DFT results

When La2Ni3Pd2Au2 (Fmm2) is calculated with r2SCAN meta-GGA, the unit cell volume (Z = 4) is 636.4 Å³. We ran r2SCAN meta-GGA on ilmenite-type TaLiO3 and found that its unit cell volume (hexagonal axes) is 335.1 Å³, its number of atoms in the cell is 30 and its volume per atom is 11.17 Å³. When MoCu2O4 (Fd-3m) is calculated with r2SCAN meta-GGA, the unit cell volume (Z = 8) is 631.1 Å³. When Os2NbSc (Fm-3m) is calculated with r2SCAN meta-GGA, the unit cell volume is 257.8 Å³, the number of formula units Z is 4 and the volume per atom is 16.11 Å³. We ran DFT-LDA on Hg3Mg2CaO6 (C2/m) and found that its unit cell volume (24 atoms) is 338.0 Å³. When CoHoBa2Se5 (P-1) is calculated with DFT (PBE), the unit cell volume is 517.7 Å³ and the number of atoms in the cell is 18. When Pd3Cu5Co (Imm2) is calculated with CHGNet 0.3.0 (machine-learned potential), the unit cell volume (18 atoms) is 234.5 Å³. We ran r2SCAN meta-GGA on AuCuO2 (I4_122) and found that its unit cell volume (16 atoms) is 204.5 Å³. When ZnPd2MgLa (I-4m2) is calculated with r2SCAN meta-GGA, the unit cell volume (Z = 2) is 202.5 Å³. We ran HSE06 hybrid DFT on tetragonal HfO2 and found that its unit cell volume (6 atoms) is 66.30 Å³ and its volume per atom is 11.05 Å³. We ran PET-OMat-S (machine-learned potential) on Mn4MoV5 (P4/mmm) and found that its unit cell volume is 124.2 Å³ and its number of atoms in the cell is 10. When ScBiTe3 (R3m) is calculated with HSE06 hybrid DFT, the unit cell volume (hexagonal axes, Z = 3) is 494.3 Å³. When Sb4Se3Te3 (Cm) is calculated with rev-vdW-DF2, the unit cell volume is 599.1 Å³, the number of atoms in the cell is 20 and the volume per atom is 29.95 Å³. We ran r2SCAN meta-GGA on Cu2BiO4 (I4_1/a) and found that its unit cell volume is 324.5 Å³ and its number of atoms in the cell is 28. When Au4Cr (C2/m) is calculated with MS-PBEl, the unit cell volume (Z = 2) is 166.4 Å³. We ran rVV10 on Li2TeCl6 (P-31m) and found that its unit cell volume (Z = 1) is 208.6 Å³.